Task: estimate the r2SCAN+rVV10 result for FNpSe2Tl in P21/m, #11.
Answer: mean electron effective mass 10.00 electron masses

Task: estimate the mTASK result for calcium cadmium zinc telluride (Ca2CdZnTe4) in I-4, #82.
Answer: mean electron effective mass 0.84 electron masses

Q: What does r2SCAN+rVV10 give for HgCd2Te3 in Cc?
A: The mean electron effective mass is 0.06 electron masses.

Task: estimate the r2SCAN+rVV10 result for rubidium sodium thallium bromide (Rb4NaTl3Br8) in R-3m, #166.
Answer: mean electron effective mass 0.53 electron masses

Task: estimate the r²SCAN result for AgCd3PS6 in Cc, #9.
Answer: mean electron effective mass 0.43 electron masses

Q: What does r2SCAN+rVV10 give for Ag2F3O in P-1, #2?
A: The mean electron effective mass is 1.30 electron masses.

Task: estimate the r²SCAN result for CaMgO6Si2 in C2/c, #15.
Answer: mean electron effective mass 0.49 electron masses

Task: estimate the r²SCAN result for Li3VO4 in Pnma.
Answer: mean electron effective mass 19.00 electron masses

Task: estimate the r²SCAN result for barium zirconium nitride (Ba5Zr2N6) in P-1, #2.
Answer: mean electron effective mass 0.62 electron masses

Q: What does r²SCAN give for thallium samarium molybdenum oxide (TlSmMo2O8) in P4/nnc, #126?
A: The mean electron effective mass is 1.50 electron masses.

Q: What does rVV10 give for Kr in P63/mmc, #194 (at 0.5 gigapascals)?
A: The mean electron effective mass is 0.41 electron masses.
Experimentally, Kr (solid, Fm-3m) at ambient pressure has an electron mass of 0.5 m_e (from Wannier series of methyl iodide impurity, impurity absorption spectra).

Q: What does r2SCAN+rVV10 give for C4H12N2O13Sr2 in P-1, #2?
A: The mean electron effective mass is 33.00 electron masses.